When tetragonal RhZrLu2 in P4/mmm (lattice fixed to that of Hf2ZrRh) is calculated with PBEsol, the lowest optical-branch frequency at the BZ center (negative for an imaginary mode) is 84.05 1/cm.
We ran LDA on half-Heusler SnCoV in F-43m and found that its lowest optical-branch frequency at the BZ center (negative for an imaginary mode) is 234.7 1/cm.
We ran LDA on triclinic IBr3 in P-1 and found that its lowest optical-branch frequency at the BZ center (negative for an imaginary mode) is 34.87 1/cm.
When ScPdCu in I4mm is calculated with PET-MAD-S 1.6 (machine-learned potential), the lowest optical-branch frequency at the BZ center (negative for an imaginary mode) is 136.3 1/cm.
We ran MACE-MPA-0 (machine-learned potential) on tetragonal PdCo2FeN in P4/mmm (+1.12% shear, axes [110] and [001]) and found that its lowest optical-branch frequency at the BZ center (negative for an imaginary mode) is 86.13 1/cm.
We ran r²SCAN on Cd7S4Te3 in R3m and found that its lowest optical-branch frequency at the BZ center (negative for an imaginary mode) is 17.85 1/cm, its average κL at 300 K is 2.971 W/(m·K), its phonon thermal conductivity κph in the plane normal to c at 300 K is 3.347 W/(m·K), its lattice thermal conductivity parallel to c (300 K) is 2.219 W/(m·K) and its average lattice thermal conductivity of the isotopically pure crystal at 300 K is 3.021 W/(m·K).
When full-Heusler AlCo2Cr ((001)-plane biaxial strain: +2%) is calculated with HSE06 (remark: doubtful: the cell isn't fully relaxed), the lowest optical-branch frequency at the BZ center (negative for an imaginary mode) is 175.9 1/cm.
We ran r²SCAN on FrK2I2Br in Cm and found that its lowest optical-branch frequency at the BZ center (negative for an imaginary mode) is 22.99 1/cm, its mean clamped-ion dielectric constant is 2.679 and its mean long-wavelength refractive index is 1.637.
We ran r²SCAN on In3NAs2 in P3m1 and found that its lowest optical-branch frequency at the BZ center (negative for an imaginary mode) is 28.21 1/cm.
We ran PBEsol on rhombohedral CuPdBa2 in R3m and found that its lowest optical-branch frequency at the BZ center (negative for an imaginary mode) is 51.84 1/cm, its phonon-limited basal-plane resistivity at 300 K is 36.19 uOhm cm, its phonon-limited resistivity along the c axis at 300 K is 39.96 uOhm cm, its λep is 0.358 and its electronic mean free path at T = 300 K is 5.511 nm.
When trigonal PtSnZrS6 in P3m1 (+2.25% shear, axes [1-100] and [0001]) is calculated with rVV10, the lowest optical-branch frequency at the BZ center (negative for an imaginary mode) is 22.57 1/cm.
We ran PET-OMat-S (machine-learned potential) on tetragonal CuNi2Nb in P4/mmm (lattice fixed to that of NbIr2Cu) and found that its lowest optical-branch frequency at the BZ center (negative for an imaginary mode) is 72.13 1/cm.
We ran PET-OMat-S (machine-learned potential) on monoclinic CrBi2CuO6 in C2/m (remark: doubtful: it relaxed to a cell whose proportions differ from the given one's by over 8%) and found that its lowest optical-branch frequency at the BZ center (negative for an imaginary mode) is -80.40 1/cm.
When monoclinic Cu10PtCo in C2/m is calculated with EAM (force field), the lowest optical-branch frequency at the BZ center (negative for an imaginary mode) is 87.06 1/cm.
We ran r²SCAN on inverse perovskite SnSr3O ((001)-plane biaxial strain: +1.2%) and found that its lowest optical-branch frequency at the BZ center (negative for an imaginary mode) is 79.63 1/cm.
When rhombohedral GST124 in R3m is calculated with LDA, the lowest optical-branch frequency at the BZ center (negative for an imaginary mode) is 39.30 1/cm.
When cubic IrRuTiMg in F-43m is calculated with PET-MAD-S 1.6 (machine-learned potential), the lowest optical-branch frequency at the BZ center (negative for an imaginary mode) is 171.9 1/cm.
When rhombohedral Al4InAs4P in R3m is calculated with PBEsol, the lowest optical-branch frequency at the BZ center (negative for an imaginary mode) is 39.48 1/cm.
We ran SevenNet-0 (machine-learned potential) on tetragonal Pb2NbCGe2 in I-4m2 and found that its lowest optical-branch frequency at the BZ center (negative for an imaginary mode) is -57.06 1/cm.
We ran PET-OMAD-S (machine-learned potential) on NbWRu6Si4 in I4/mmm (+0.5% uniaxial strain along [001]) and found that its lowest optical-branch frequency at the BZ center (negative for an imaginary mode) is 54.37 1/cm.
We ran r²SCAN on rhombohedral Zn4Co2Mn in R-3m and found that its lowest optical-branch frequency at the BZ center (negative for an imaginary mode) is 109.4 1/cm.
We ran PET-OMAD-S (machine-learned potential) on rhombohedral Ga6AsSb5 in R3 and found that its lowest optical-branch frequency at the BZ center (negative for an imaginary mode) is 42.28 1/cm.
We ran PBEsol on rhombohedral KCsBrI in R3m (under uniaxial strain of +2% in the [0001] direction) and found that its lowest optical-branch frequency at the BZ center (negative for an imaginary mode) is 51.92 1/cm, its mean clamped-ion dielectric constant is 2.809, its mean long-wavelength refractive index is 1.676 and its extraordinary minus ordinary refractive index is 0.010.
When CaZnO2 in P-4m2 is calculated with LDA, the lowest optical-branch frequency at the BZ center (negative for an imaginary mode) is 181.5 1/cm.